BaYCuSe3 (space group Cmcm), Co on Cu's site by r2SCAN+rVV10 with HSE06 band edges (remark: further charges may be stable) → (+1/0) thermodynamic transition level above the valence band edge 0.90 eV, (+1/0) thermodynamic transition level below the conduction band edge 0.87 eV
PdSe2O5 (space group C2/c, no. 15), Cl_O, at (0.13, 0.23, 0.13), Wyckoff 8f by HSE06 → (+1/0) thermodynamic transition level above the valence band edge 2.02 eV, (+1/0) thermodynamic transition level below the conduction band edge 0.83 eV, (0/-1) thermodynamic transition level above the valence band edge 2.29 eV, (0/-1) thermodynamic transition level below the conduction band edge 0.57 eV
Hg3Se2Cl2 (space group I213, no. 199), Hg_Se by r2SCAN+rVV10 with HSE06 band edges → (+2/0) thermodynamic transition level above the valence band edge 1.61 eV, (+2/0) thermodynamic transition level below the conduction band edge 1.28 eV, (0/-2) thermodynamic transition level above the valence band edge 2.58 eV, (0/-2) thermodynamic transition level below the conduction band edge 0.30 eV
amorphous Sc40O60, holes trapped by the film itself, ⟨…⟩ over sites by r2SCAN (remark: the same calculation in HSE06 failed its lab check; a learned potential made the glass) → (+2/+1) thermodynamic transition level above the valence band edge 0.79 eV, (+1/0) thermodynamic transition level above the valence band edge 0.24 eV, (+2/0) thermodynamic transition level above the valence band edge 0.51 eV
HfO2 (space group Pca21, no. 29), V_O-V_O by HSE06 → (0/-2) thermodynamic transition level above the valence band edge 5.18 eV, (0/-2) thermodynamic transition level below the conduction band edge 0.91 eV, (-2/-4) thermodynamic transition level above the valence band edge 5.41 eV, (-2/-4) thermodynamic transition level below the conduction band edge 0.67 eV
amorphous Zr16.67Si16.67O66.67, Ge_Si, ⟨…⟩ over sites by HSE06 (remark: this method failed its lab check; a learned potential made the glass; the carrier often lies away from the defect) → (+1/0) thermodynamic transition level above the valence band edge 0.73 eV, (+1/0) thermodynamic transition level below the conduction band edge 4.83 eV
HfZrO4 (space group Pc), Al on Zr's site next to Ti on Hf's site, an ordered alloy by r2SCAN → (0/-1) thermodynamic transition level above the valence band edge 0.31 eV, (-1/-2) thermodynamic transition level above the valence band edge 3.53 eV, (-2/-3) thermodynamic transition level above the valence band edge 4.32 eV
Bi2WO10Te2 (space group C2/c, no. 15), Pb_Bi by HSE06 (remark: further charges may be stable) → (+1/-1) thermodynamic transition level above the valence band edge 0.79 eV, (+1/-1) thermodynamic transition level below the conduction band edge 3.12 eV
amorphous Si36.36N18.18O45.45, Te_Si, ⟨…⟩ over sites by r2SCAN (remark: the same calculation in HSE06 failed its lab check in oxides; a learned potential made the glass) → (+2/+1) thermodynamic transition level above the valence band edge -1.03 eV, (+1/0) thermodynamic transition level above the valence band edge -0.04 eV, (0/-1) thermodynamic transition level above the valence band edge 3.08 eV
InGaZnO4 (space group P2/m), Al on Ga's site next to a vacancy of Ga, an ordered alloy by HSE06 (remark: the host may rearrange around Al_Ga–v_Ga(0); Al_Ga–v_Ga can rearrange into a lower defect) → (0/-2) thermodynamic transition level above the valence band edge 1.63 eV, (0/-2) thermodynamic transition level below the conduction band edge 1.35 eV
ScI3 (space group R-3, no. 148), V_Sc by r2SCAN+rVV10 with HSE06 band edges → (-2/-3) thermodynamic transition level above the valence band edge 1.91 eV, (-2/-3) thermodynamic transition level below the conduction band edge 1.13 eV
TaLaBa2O6 (space group P21/c, no. 14), H_i by r2SCAN with HSE06 band edges → (+1/-1) thermodynamic transition level above the valence band edge 3.83 eV, (+1/-1) thermodynamic transition level below the conduction band edge 1.27 eV
SrCa2O3 (space group P-3m1), interstitial Sr by HSE06 → (+2/+1) thermodynamic transition level above the valence band edge 4.87 eV, (+2/+1) thermodynamic transition level below the conduction band edge 0.13 eV, (+1/0) thermodynamic transition level above the valence band edge 4.97 eV, (+1/0) thermodynamic transition level below the conduction band edge 0.03 eV
β-Si3N4 (space group P63/m, no. 176), C_N-C_N by HSE06 → (0/-2) thermodynamic transition level above the valence band edge 3.39 eV, (0/-2) thermodynamic transition level below the conduction band edge 2.38 eV
Rb2NaAl6F21 (space group C2), O on F's site, site 4c at 0.03 0.65 0.29 by r2SCAN with HSE06 band edges (remark: By its imaginary polar vibration the perfect crystal would distort at 0 K, and these numbers are for the undistorted form) → (+1/0) thermodynamic transition level above the valence band edge 1.47 eV, (+1/0) thermodynamic transition level below the conduction band edge 8.10 eV, (0/-1) thermodynamic transition level above the valence band edge 4.33 eV, (0/-1) thermodynamic transition level below the conduction band edge 5.23 eV
Ga2Ag2TeSe3 (space group C2, no. 5), Si_Ga by r2SCAN+rVV10 with HSE06 band edges → (+1/0) thermodynamic transition level above the valence band edge 1.35 eV, (+1/0) thermodynamic transition level below the conduction band edge 0.01 eV
monoclinic Ti3Bi4O12, Sn_Bi, Wyckoff site 2a, x = 0.45, y = 0.25, z = 0.74 by r2SCAN with HSE06 band edges → (+1/-1) thermodynamic transition level above the valence band edge 2.43 eV, (+1/-1) thermodynamic transition level below the conduction band edge 1.40 eV
MoTe2 (space group P-6m2, no. 187), Te_Mo, Wyckoff position 2h (1/3, 2/3, 0.32) by r2SCAN+rVV10 with HSE06 band edges → (+1/0) thermodynamic transition level above the valence band edge 0.41 eV, (+1/0) thermodynamic transition level below the conduction band edge 0.87 eV, (0/-1) thermodynamic transition level above the valence band edge 0.66 eV, (0/-1) thermodynamic transition level below the conduction band edge 0.62 eV, (-1/-2) thermodynamic transition level above the valence band edge 1.17 eV, (-1/-2) thermodynamic transition level below the conduction band edge 0.10 eV
MgCaSi (space group Pnma, no. 62), V_Ca by r2SCAN with HSE06 band edges → (0/-1) thermodynamic transition level above the valence band edge 0.01 eV, (0/-1) thermodynamic transition level below the conduction band edge 0.29 eV, (-1/-2) thermodynamic transition level above the valence band edge 0.03 eV, (-1/-2) thermodynamic transition level below the conduction band edge 0.27 eV
ScEr3K4O8 (space group R-3m, no. 166), V_O, Wyckoff position 18h (0.16, 0.84, 0.56) by r2SCAN with HSE06 band edges (remark: further charges may be stable; 4f levels left out) → (+2/+1) thermodynamic transition level above the valence band edge 2.70 eV, (+2/+1) thermodynamic transition level below the conduction band edge 2.80 eV, (+1/0) thermodynamic transition level above the valence band edge 4.21 eV, (+1/0) thermodynamic transition level below the conduction band edge 1.29 eV
alpha-Al2O3 (space group R-3c, no. 167), N_O-Ca_Al by PBE0 (remark: the host may rearrange around Ca_Al–N_O(+2)) → (+2/0) thermodynamic transition level above the valence band edge 2.40 eV
Ba2HfSe2S2 (space group I4/mmm), interstitial H by HSE06 → (+1/0) thermodynamic transition level above the valence band edge 1.41 eV, (+1/0) thermodynamic transition level below the conduction band edge 0.00 eV
zinc-blende InP (space group F-43m), Cd on In's site next to Zn on In's site by HSE06 (remark: Cd_In–Zn_In(-1) may not be converged) → (-1/-2) thermodynamic transition level above the valence band edge 0.32 eV, (-1/-2) thermodynamic transition level below the conduction band edge 1.03 eV
kesterite ZnCu2GeS4, H_i by HSE06 → (+1/-1) thermodynamic transition level above the valence band edge 1.19 eV, (+1/-1) thermodynamic transition level below the conduction band edge 0.71 eV